DFT results

| Compound | Symmetry | Functional | Result |
|---|---|---|---|
| In2SiO | #43 | r2SCAN meta-GGA | unit cell volume 681.1 Å³; number of atoms in the cell 32 |
| K3BF6 | #225 | r²SCAN+rVV10 | volume of the unit cell 538.8 Å³; number of atoms in the cell 40 |